Calculations on SnI2 (Pnma) with r2SCAN+rVV10 yield a V/N of 41.5 Å³ per atom.
With DFT (r2SCAN), we obtain for Ca4In2Te5 (R-3m) a V/N of 32.6 Å³ per atom.